Formula & Space group & Theory & Result \\
\hline
cubic In$_3$Si$_{23}$ & Pm-3n & r2SCAN meta-GGA & unscreened plasma frequency 2.28 eV; √⟨v_F²⟩ 4.37 ×10⁵ m/s; λ × ρ$_0$ 44.0 ×10⁻¹⁶ Ω m² \\
orthorhombic TiAu$_2$Zn$_2$ & Cmcm & r2SCAN meta-GGA & unscreened plasma frequency 3.79 eV; √⟨v_F²⟩ 4.44 ×10⁵ m/s; λ × ρ$_0$ 17.0 ×10⁻¹⁶ Ω m²; plasma frequency along the direction where it is lowest 2.42 eV; largest principal plasma frequency 4.73 eV; ρλ product along the best axis 12.0 ×10⁻¹⁶ Ω m² \\
LaNi2Si & R-3m & r2SCAN meta-GGA & unscreened plasma frequency 4.90 eV; √⟨v_F²⟩ 5.37 ×10⁵ m/s; λ × ρ$_0$ 11.9 ×10⁻¹⁶ Ω m²; plasma frequency along the direction where it is lowest 3.16 eV; largest principal plasma frequency 5.57 eV; ρλ product along the best axis 9.42 ×10⁻¹⁶ Ω m² \\
monoclinic Mg$_8$Ir$_2$Zn & C2/m & r2SCAN meta-GGA & unscreened plasma frequency 4.30 eV; √⟨v_F²⟩ 7.32 ×10⁵ m/s; λ × ρ$_0$ 20.2 ×10⁻¹⁶ Ω m²; plasma frequency along the direction where it is lowest 3.43 eV; largest principal plasma frequency 4.95 eV; ρλ product along the best axis 15.3 ×10⁻¹⁶ Ω m² \\
orthorhombic HfCo$_6$Ga$_6$ & Immm & r2SCAN meta-GGA & unscreened plasma frequency 1.29 eV; √⟨v_F²⟩ 1.98 ×10⁵ m/s; λ × ρ$_0$ 65.0 ×10⁻¹⁶ Ω m²; plasma frequency along the direction where it is lowest 0.94 eV; largest principal plasma frequency 1.67 eV; ρλ product along the best axis 39.5 ×10⁻¹⁶ Ω m² \\
tetragonal ZrZnGe & P4/nmm & r2SCAN meta-GGA & unscreened plasma frequency 3.24 eV; √⟨v_F²⟩ 4.77 ×10⁵ m/s; λ × ρ$_0$ 24.5 ×10⁻¹⁶ Ω m²; plasma frequency along the direction where it is lowest 2.96 eV; largest principal plasma frequency 3.73 eV; ρλ product along the best axis 19.0 ×10⁻¹⁶ Ω m² \\
Mg8InAl2 & Imm2 & r2SCAN meta-GGA & unscreened plasma frequency 5.73 eV; √⟨v_F²⟩ 8.66 ×10⁵ m/s; λ × ρ$_0$ 13.7 ×10⁻¹⁶ Ω m²; plasma frequency along the direction where it is lowest 5.56 eV; largest principal plasma frequency 5.85 eV; ρλ product along the best axis 13.0 ×10⁻¹⁶ Ω m² \\
orthorhombic CaNi$_2$Al$_3$ & Cmcm & r2SCAN meta-GGA & unscreened plasma frequency 3.92 eV; √⟨v_F²⟩ 4.82 ×10⁵ m/s; λ × ρ$_0$ 16.9 ×10⁻¹⁶ Ω m²; plasma frequency along the direction where it is lowest 3.61 eV; largest principal plasma frequency 4.15 eV; ρλ product along the best axis 15.8 ×10⁻¹⁶ Ω m² \\
tetragonal Pd$_3$InAl$_2$ & P4/mmm & r2SCAN meta-GGA & unscreened plasma frequency 7.01 eV; √⟨v_F²⟩ 10.7 ×10⁵ m/s; λ × ρ$_0$ 10.9 ×10⁻¹⁶ Ω m²; plasma frequency along the direction where it is lowest 5.53 eV; largest principal plasma frequency 7.64 eV; ρλ product along the best axis 9.07 ×10⁻¹⁶ Ω m² \\
YV6Sn2Ge4 & P6/mmm & r2SCAN meta-GGA & unscreened plasma frequency 2.26 eV; √⟨v_F²⟩ 3.51 ×10⁵ m/s; λ × ρ$_0$ 35.1 ×10⁻¹⁶ Ω m²; plasma frequency along the direction where it is lowest 1.53 eV; largest principal plasma frequency 2.54 eV; ρλ product along the best axis 28.2 ×10⁻¹⁶ Ω m² \\
orthorhombic NbCuGaAl & Pmmm & r2SCAN meta-GGA & unscreened plasma frequency 4.84 eV; √⟨v_F²⟩ 7.80 ×10⁵ m/s; λ × ρ$_0$ 18.0 ×10⁻¹⁶ Ω m²; plasma frequency along the direction where it is lowest 4.79 eV; largest principal plasma frequency 4.89 eV; ρλ product along the best axis 17.3 ×10⁻¹⁶ Ω m² \\
tetragonal NdCoIn$_5$ & P4/mmm & r2SCAN meta-GGA & unscreened plasma frequency 4.15 eV; √⟨v_F²⟩ 6.98 ×10⁵ m/s; λ × ρ$_0$ 20.4 ×10⁻¹⁶ Ω m²; plasma frequency along the direction where it is lowest 3.28 eV; largest principal plasma frequency 4.53 eV; ρλ product along the best axis 17.4 ×10⁻¹⁶ Ω m² \\
orthorhombic La$_3$Pd$_3$Cu$_2$ & Cmcm & r2SCAN meta-GGA & unscreened plasma frequency 2.24 eV; √⟨v_F²⟩ 2.86 ×10⁵ m/s; λ × ρ$_0$ 31.0 ×10⁻¹⁶ Ω m²; plasma frequency along the direction where it is lowest 1.79 eV; largest principal plasma frequency 2.70 eV; ρλ product along the best axis 22.0 ×10⁻¹⁶ Ω m² \\
Ti4In & Immm & r2SCAN meta-GGA & unscreened plasma frequency 2.62 eV; √⟨v_F²⟩ 2.74 ×10⁵ m/s; λ × ρ$_0$ 20.5 ×10⁻¹⁶ Ω m²; plasma frequency along the direction where it is lowest 1.59 eV; largest principal plasma frequency 3.40 eV; ρλ product along the best axis 12.2 ×10⁻¹⁶ Ω m² \\
LaCo4 & I4/mmm & r2SCAN meta-GGA & unscreened plasma frequency 3.59 eV; √⟨v_F²⟩ 3.45 ×10⁵ m/s; λ × ρ$_0$ 17.5 ×10⁻¹⁶ Ω m²; plasma frequency along the direction where it is lowest 2.71 eV; largest principal plasma frequency 3.96 eV; ρλ product along the best axis 14.6 ×10⁻¹⁶ Ω m² \\
YSc3Ru2 & P4/mmm & r2SCAN meta-GGA & unscreened plasma frequency 3.59 eV; √⟨v_F²⟩ 3.80 ×10⁵ m/s; λ × ρ$_0$ 15.6 ×10⁻¹⁶ Ω m²; plasma frequency along the direction where it is lowest 3.27 eV; largest principal plasma frequency 3.74 eV; ρλ product along the best axis 14.7 ×10⁻¹⁶ Ω m² \\